divanadium pentasulfide (V2S5) (space group C2/c), fixed Ta<sub>2</sub>S<sub>5</sub> cell
functional: PBEsol+DMFT
coefficient of the T-linear term in the electronic heat capacity: 2.709 mJ/(mol K²)

Ca<sub>3</sub>Mg<sub>2</sub>Cu<sub>7</sub> (space group R-3m)
functional: DFT (r2SCAN)
hull distance: 57 meV per atom
cohesive energy (E<sub>coh</sub>): 3.14 eV per atom
DOS(E<sub>F</sub>): 0.51 per eV per atom
bare electronic specific heat coefficient γ: 14.5 mJ/(mol K²)
density: 4.84 g/cm^3

silicon carbide (SiC) (space group Pnnm)
functional: DFT-PBEsol
minimum optical phonon frequency ω<sub>min</sub> at the Γ point (imaginary modes negative): 190.8 cm⁻¹
directionally averaged linear coefficient of thermal expansion (CTE) at 300 K: 2.258 ×10⁻⁶ K⁻¹
Grüneisen γ(300 K): 0.631
isobaric heat capacity C<sub>p</sub> at T = 300 K: 28.90 J/(mol K)
S(298.15 K): 19.230 J/(mol K)
lab value: SiC (phase not stated): linear thermal expansion coefficient 4.7 10⁻⁶/K (293 to 1773 K), Grüneisen parameter 0.76 (300 K), heat capacity 27.2 J/(mol K) (300 K, tabulated as constant-volume specific heat), standard entropy 16.61 J/(mol K) (298.15 K)

Sr<sub>2</sub>Rh<sub>3</sub>Sb<sub>2</sub> (space group C2/m)
functional: DFT (r2SCAN)
hull distance: 118 meV per atom
cohesive energy (E<sub>coh</sub>): 4.20 eV per atom
DOS(E<sub>F</sub>): 0.54 per eV per atom
bare electronic specific heat coefficient γ: 8.96 mJ/(mol K²)
density: 7.33 g/cm^3
energy of formation including the spin-orbit interaction: -0.627 eV per atom

B2 TiCo, biaxially strained by +3% in the (110) plane, cell otherwise fixed
functional: PBEsol+DMFT
coefficient of the T-linear term in the electronic heat capacity: 12.076 mJ/(mol K²)

SrRhAg (space group Imma)
functional: DFT (r2SCAN)
hull distance: 49 meV per atom
cohesive energy (E<sub>coh</sub>): 3.60 eV per atom
DOS(E<sub>F</sub>): 0.71 per eV per atom
bare electronic specific heat coefficient γ: 5.04 mJ/(mol K²)
density: 7.93 g/cm^3

NbNi<sub>2</sub>Te<sub>2</sub>Se (space group P2<sub>1</sub>/m), ultrathin sheet, 1 layer thick
functional: PBEsol+DMFT
coefficient of the T-linear term in the electronic heat capacity: 5.202 mJ/(mol K²)

Fe<sub>3</sub>(PO<sub>4</sub>)<sub>2</sub>·8H<sub>2</sub>O (space group C2/m)
functional: r2SCAN+U+rVV10
vibrational entropy at 50 K: 22 J/(mol K)
vibrational entropy at 100 K: 104 J/(mol K)
vibrational entropy at 200 K: 292 J/(mol K)
vibrational entropy at 298 K: 462 J/(mol K)
vibrational entropy at 600 K: 862 J/(mol K)
vibrational entropy at 1000 K: 1221 J/(mol K)

VCr<sub>2</sub> (space group I4/mmm)
functional: PBEsol+DMFT
coefficient of the T-linear term in the electronic heat capacity: 3.807 mJ/(mol K²)

TiReSe<sub>4</sub> (space group P2/m)
functional: PBEsol+DMFT
coefficient of the T-linear term in the electronic heat capacity: 8.670 mJ/(mol K²)

Ag2Ga2Se3S (space group C2)
functional: DFT (r2SCAN)
vibrational entropy at 50 K: 59.2 J/(mol K)
vibrational entropy at 100 K: 132.8 J/(mol K)
vibrational entropy at 200 K: 242.4 J/(mol K)
vibrational entropy at 298 K: 315.2 J/(mol K)
vibrational entropy at 600 K: 450.4 J/(mol K)
vibrational entropy at 1000 K: 551.2 J/(mol K)

Zr<sub>2</sub>Ga<sub>3</sub> (space group Fdd2)
functional: DFT (r2SCAN)
heat capacity at constant volume (50 K): 32.5 J/(mol K)
heat capacity at constant volume (100 K): 80.5 J/(mol K)
heat capacity at constant volume (200 K): 110.5 J/(mol K)
heat capacity at constant volume (298 K): 118.0 J/(mol K)
heat capacity at constant volume (600 K): 123.0 J/(mol K)
heat capacity at constant volume (1000 K): 124.0 J/(mol K)

melt-quenched amorphous Ag<sub>3.9</sub>Sb<sub>33.6</sub>Te<sub>62.5</sub>
functional: r2SCAN+rVV10
remark: a learned potential made the glass
vibrational entropy at 300 K: 6.15 k_B per atom
energy of zero-point motion: 16.6 meV per atom

TiNbSe<sub>4</sub> (space group P2/m)
functional: PBEsol+DMFT
coefficient of the T-linear term in the electronic heat capacity: 7.794 mJ/(mol K²)

C15 dysprosium dialuminide (DyAl2)
functional: DFT (r2SCAN)
hull distance: 0.0 meV per atom
DOS(E<sub>F</sub>): 0.69 per eV per atom
bare electronic specific heat coefficient γ: 4.89 mJ/(mol K²)
density: 5.99 g/cm^3
lab value: density 5.965 g/cm³ (X-ray density)

rhombohedral lanthanum cobalt manganite (La2CoMnO6)
functional: r2SCAN+U
heat capacity at constant volume (50 K): 35 J/(mol K)
heat capacity at constant volume (100 K): 89 J/(mol K)
heat capacity at constant volume (200 K): 164 J/(mol K)
heat capacity at constant volume (298 K): 200 J/(mol K)
heat capacity at constant volume (600 K): 235 J/(mol K)
heat capacity at constant volume (1000 K): 244 J/(mol K)

Sc2NiGa (space group Fm-3m)
functional: DFT (r2SCAN)
hull distance: 52 meV per atom
cohesive energy (E<sub>coh</sub>): 4.44 eV per atom
DOS(E<sub>F</sub>): 0.57 per eV per atom
bare electronic specific heat coefficient γ: 5.36 mJ/(mol K²)
density: 5.26 g/cm^3

Eu<sub>2</sub>IrGa<sub>3</sub> (space group P6<sub>3</sub>/mmc)
functional: DFT (r2SCAN)
hull distance: 0.0 meV per atom
cohesive energy (E<sub>coh</sub>): 4.03 eV per atom
DOS(E<sub>F</sub>): 0.81 per eV per atom
bare electronic specific heat coefficient γ: 11.52 mJ/(mol K²)
density: 9.85 g/cm^3
energy of formation including the spin-orbit interaction: -0.702 eV per atom

BaCo6As2 (space group P4/mmm)
functional: PBEsol+DMFT
coefficient of the T-linear term in the electronic heat capacity: 120.69 mJ/(mol K²)

La<sub>2</sub>Ga<sub>2</sub>Si (space group Cmcm)
functional: DFT (r2SCAN)
hull distance: 9 meV per atom
cohesive energy (E<sub>coh</sub>): 4.45 eV per atom
DOS(E<sub>F</sub>): 0.47 per eV per atom
bare electronic specific heat coefficient γ: 5.50 mJ/(mol K²)
density: 6.00 g/cm^3

Ti8Cd (space group I4/mmm)
functional: PBEsol+DMFT
coefficient of the T-linear term in the electronic heat capacity: 30.978 mJ/(mol K²)

Ni<sub>3</sub>Sn<sub>4</sub>-based alloy with site fractions of 3/9 Zn on the Ni sublattice and 2/12 Bi on the Sn sublattice
functional: DFT (r2SCAN)
remark: it fails the test of stability
(V<sub>compound</sub> − V<sub>elements</sub>)/V<sub>elements</sub>: -9.32 %
enthalpy of formation from the elements: -0.0863 eV/atom
E(compound) − E(competing phases): 0.0904 eV/atom

SrIrAl3 (space group Imma)
functional: DFT (r2SCAN)
hull distance: 70 meV per atom
cohesive energy (E<sub>coh</sub>): 4.56 eV per atom
DOS(E<sub>F</sub>): 0.27 per eV per atom
bare electronic specific heat coefficient γ: 3.20 mJ/(mol K²)
density: 5.59 g/cm^3
energy of formation including the spin-orbit interaction: -0.613 eV per atom

NbCo<sub>5</sub> (space group Cmmm)
functional: PBEsol+DMFT
coefficient of the T-linear term in the electronic heat capacity: 58.248 mJ/(mol K²)